Calculated properties

Pm-3m LaZn(100) on R-3m KNdS2(10-14) was studied in r2SCAN+rVV10, where its closest atomic contact across the interface equals 2.32 Å and its interfacial dipole equals 1.19 eV.
Within r2SCAN, tetragonal TiMnAl2 (P4/mmm, #123) is found to have an absorptive part of the interband relative permittivity at 3 eV of 12 and an absorptive part of the interband relative permittivity at 5 eV of 8.4.
Within r2SCAN, PtIn6Si2O9 (Fm-3m) is found to have a specific heat c_v at 298 K of 0.324 kJ/(kg K).
Within r2SCAN, tetragonal Mg4IrCu3 (P4/mmm, #123) (remark: metallic, and in good metals electrons carry most of the heat) is found to have a Wiedemann–Franz electronic thermal conductivity at 300 K of 82 W/(m K), a Pugh ratio (K/G) of 2.79, a P-wave velocity V_P of 4.55 km s⁻¹, a S-wave velocity V_S of 2.24 km s⁻¹, an average acoustic velocity of 2.51 km s⁻¹, a T_Debye of 303 K and a κ_L,min of 0.82 W/(m K).
C_Si at the TiSi(101)/Si(001) interface (1.69×10¹⁴ per cm²) was studied in r2SCAN (remark: another sort of site lies lower; a lone dopant may differ; an idealized interface; this method failed its lab check), where its solute energy relative to the main interface site (substituted for Si, second atomic layer on the TiSi side) equals 0.15 eV, its energy of an interstitial at the interface relative to the main interface site equals -0.54 eV, its site energy when replacing silicon in the interior of TiSi, with the main interface site taken as zero equals 0.62 eV and its ΔE (interstitial in TiSi interior minus main interface site) equals -0.38 eV.
triclinic Pd6CuAuIn2 (P-1, #2) (-0.8% biaxial strain in the (001) plane) was studied in r2SCAN, where its longest Cu bond length in the first coordination shell equals 2.992 Å and its ε_zz (z normal to the (001) plane) equals 0.716 %.
Within r2SCAN, rhombohedral NiPtF6 (R-3, #148) (+1.5% biaxial strain in the (10-10) plane) is found to have a lowest zone-centre optic mode frequency (negative when imaginary) of 148.1 cm⁻¹.
trigonal Zn4SSeTe2 (P3m1, #156) was studied in r2SCAN, where its lowest zone-centre optic mode frequency (negative when imaginary) equals 36.87 cm⁻¹.
tetragonal Mg2MoO4 (P4_122, #91) was studied in r2SCAN+U, where its m_e* equals 2.80 m0.
Holes in the valence band of stillwellite-type BaBAsO5 was studied in HSE06 with spin–orbit coupling, where its Seebeck coefficient (1e+18 cm⁻³ doping, 900 K) equals 738 μV K⁻¹, its Seebeck coefficient (1e+19 cm⁻³ doping, 900 K) equals 540 μV K⁻¹, its Seebeck coefficient (1e+20 cm⁻³ doping, 900 K) equals 340 μV K⁻¹ and its Seebeck coefficient (1e+21 cm⁻³ doping, 900 K) equals 130 μV K⁻¹.
monoclinic LaCuTeS (P2_1/c, #14) was studied in r2SCAN, where its La a-axis RMS displacement at 298 K equals 0.094 Å, its rms displacement of La along the b axis at 298 K equals 0.083 Å, its root mean square atomic displacement (La, ∥ c, 298 K) equals 0.093 Å, its Cu a-axis RMS displacement at 298 K equals 0.113 Å, its rms displacement of Cu along the b axis at 298 K equals 0.126 Å and its root mean square atomic displacement (Cu, ∥ c, 298 K) equals 0.116 Å.
rhombohedral Ba3LaInO6 (R-3c, #167) (at 600 K) was studied in r2SCAN, where its frequency ω at which the normalized cumulative κ_L reaches 50% equals 47 cm⁻¹ and its frequency ω at which the normalized cumulative κ_L reaches 90% equals 208 cm⁻¹.
trigonal CaBi2O6 (P-31m, #162) (-1% biaxial strain in the (0001) plane) was studied in r2SCAN, where its theoretical E_g (direct) equals 2.049 eV.
cubic stannous telluride (on the r2SCAN+rVV10 structure) was studied in HLE17, where its theoretical E_g^dir equals 0.58 eV. In the lab, it shows a band gap of 0.3 eV (rock-salt, 0 K, direct).
Within HSE06, monoclinic Ti2CoIn (C2/m, #12) is found to have a theoretical VBM–CBM gap of 0.0 eV.
α-SnO (P4/nmm) (+2.4% uniaxial strain along [110], other dimensions held) was studied in LDA, where its electronic density of states near the Fermi level (within about 0.2 eV) equals 0.057 states/eV per atom, its strain energy E_s equals 5.432 meV per atom and its uniaxial stress σ (positive in tension) equals 4.369 GPa.
Within r2SCAN+rVV10, tetragonal Cs2TlCu2Cl7 (I4/mmm, #139) is found to have a total DOS at the Fermi energy calculated with SOC of 0.20 per eV per atom.
Within r2SCAN+rVV10, a ullmannite-type IrSbSe(210) slab is found to have a surface energy per unit area of 1.7 J m⁻².
hexagonal RbZnBe3F9 (P-6c2, #188) was studied in r2SCAN, where its phonon free energy F_ph(50 K) equals 69 meV per atom, its phonon free energy F_ph(100 K) equals 66 meV per atom, its phonon free energy F_ph(200 K) equals 55 meV per atom, its phonon free energy F_ph(298 K) equals 35 meV per atom, its phonon free energy F_ph(600 K) equals -59 meV per atom and its phonon free energy F_ph(1000 K) equals -239 meV per atom.
Within r2SCAN+U, monoclinic NaNp2Cl8 (C2/m, #12) is found to have a local magnetic moment on Np of 3.26 μ_B.
Within r2SCAN, Ba3Yb4O9 (R3) is found to have a μ_0M_s of 0.18 T.
hexagonal RbNaHg4 (P6/mmm, #191) was studied in r2SCAN, where its minimum Hg–Hg interatomic distance equals 2.98 Å, its NN Na–Hg separation equals 3.36 Å and its NN Rb–Hg separation equals 3.85 Å.
Within HSE06 with spin–orbit coupling, conduction electrons in tetragonal Ba3Y2O6 (I4/mmm, #139) is found to have a Seebeck coefficient (1e+18 cm⁻³ doping, 600 K) of -615 μV K⁻¹, a Seebeck coefficient (1e+19 cm⁻³ doping, 600 K) of -417 μV K⁻¹, a Seebeck coefficient (1e+20 cm⁻³ doping, 600 K) of -219 μV K⁻¹ and a Seebeck coefficient (1e+21 cm⁻³ doping, 600 K) of -52 μV K⁻¹.
Within r2SCAN with spin–orbit coupling, gamma′-gallium monoselenide is found to have a thermopower S (undoped, a direction, 900 K) of -660 μV K⁻¹ and a thermoelectric power of the undoped crystal parallel to the c axis at 900 K of 256 μV K⁻¹.